Simulation summary

Q: What does r2SCAN0 give for RhAs3 in Im-3?
A: The conventional cell volume (Z = 8) is 596.8 Å³ and the volume per atom is 18.65 Å³.

Task: estimate the optB88-vdW result for AlBNP in P-6m2.
Answer: unit cell volume (4 atoms) 60.16 Å³ and volume per atom 15.04 Å³

Task: estimate the HSE06 result for Nb2Co4Al3 in P-3m1 (remark: doubtful).
Answer: conventional cell volume (Z = 1) 123.4 Å³

Q: What does MACE-MPA-0 (machine-learned potential) give for AlB2-type ScZn2?
A: The volume of the unit cell is 52.53 Å³ and the number of atoms in the cell is 3.

Task: estimate the r2SCAN+rVV10 result for RuOI2 in Immm.
Answer: volume of the unit cell (Z = 2) 194.7 Å³

Q: What does LDA give for Sc3Ir2In3 in P-62m?
A: The unit-cell volume is 150.1 Å³ and the number of formula units Z is 1.

Q: What does r2SCAN+rVV10 give for BaSr5Bi4 in C2/m?
A: The unit cell volume is 825.8 Å³ and the number of formula units Z is 2.

Q: What does PBEsol give for V3Rh3Co2 in Immm?
A: The cell volume is 197.7 Å³ and the number of atoms in the cell is 16.